First-principles data

At the DFT-r2SCAN level, Zn2RhIr3S8 (P-43m, #215) shows a cell volume V (Z = 4) of 995.1 Å³.
According to PET-OMAD-S (machine-learned potential), SrCaPd4P4 (Cmmm, #65) has a unit cell volume of 334.5 Å³ and a number of atoms in the cell of 20.
According to DFT-r2SCAN, ZrTa4N6 (P6_322, #182) has a volume of the unit cell of 249.3 Å³ and a number of atoms in the cell of 22.
At the DFT-PBE level, LaIrGe (I41md) shows a cell volume (Z = 4) of 275.5 Å³.
According to DFT-PBEsol, Na2SnWO6 (R-3, #148) has a unit cell volume (hexagonal axes) of 353.3 Å³ and a number of atoms in the cell of 30.
According to r²SCAN+rVV10, Gd4InAl3Ta2O16 (P2_1, #4) has a cell volume V (52 atoms) of 628.7 Å³.
At the mBEEF level, Mg2Sc2Au2AgZn (P-4m2, #115) shows a unit cell volume of 145.3 Å³, a number of formula units Z of 1 and a volume per atom of 18.17 Å³.
At the r²SCAN+rVV10 level, AsF5 (I4/m, #87) shows a unit-cell volume (Z = 2) of 145.9 Å³.
At the optB88-vdW level, face-centered cubic Al shows a volume of the conventional unit cell (4 atoms) of 66.71 Å³.
At the PET-OMat-S (machine-learned potential) level, CoAu2Cu3 (P2/m, #10) shows a unit cell volume (6 atoms) of 82.91 Å³.
According to OFR2, Ni5GaP (P4/mmm, #123) has a cell volume (Z = 1) of 78.13 Å³ and a volume per atom of 11.16 Å³.
At the DFT (LDA) level, Sb2O2Se (I4/mmm) shows a unit cell volume of 167.7 Å³, a number of atoms in the cell of 10 and a volume per atom of 16.77 Å³.
According to DFT-r2SCAN, Y3GaN2 (P63/mmc) has a unit cell volume of 216.5 Å³ and a number of formula units Z of 2.
According to DFT-PBEsol, Na3Mg4Y (P4/mmm, #123) has a volume of the unit cell (Z = 1) of 221.5 Å³.
At the r²SCAN+rVV10 level, BaHoCuTe3 (Cmcm) shows a cell volume (Z = 4) of 733.7 Å³.
At the DFT-PBEsol level, BaAu2P4 (Fddd, #70) shows a volume of the unit cell of 1240 Å³ and a number of atoms in the cell of 56.
At the DFT-r2SCAN level, Ag12In3Au (Fmm2, #42) shows a volume of the conventional unit cell of 1156 Å³ and a number of formula units Z of 4.
According to DFT-r2SCAN, Sc5ZrAs6 (C2/m) has a unit-cell volume of 490.1 Å³ and a number of atoms in the cell of 24.
According to DFT-r2SCAN, TaNb2Pb (P4/nmm, #129) has a volume of the conventional unit cell of 169.1 Å³ and a number of formula units Z of 2.
According to DFT-r2SCAN, LiNbO3 (P2_1/c, #14) has a cell volume V of 480.0 Å³, a number of atoms in the cell of 40 and a volume per atom of 12.00 Å³.
According to DFT-r2SCAN, MnCo2Ga3Ge2 (R-3m, #166) has a cell volume V (hexagonal axes, Z = 3) of 353.8 Å³.
According to DFT-r2SCAN, YOsAl2 (Cmcm, #63) has a unit cell volume of 307.5 Å³, a number of atoms in the cell of 16 and a volume per atom of 19.22 Å³.
According to DFT-r2SCAN, CrV3S6 (P6_322, #182) has a unit cell volume of 325.8 Å³ and a number of formula units Z of 2.
According to HSE06+D3, Hg3BeTe4 (P-43m, #215) has a volume of the unit cell (8 atoms) of 239.3 Å³.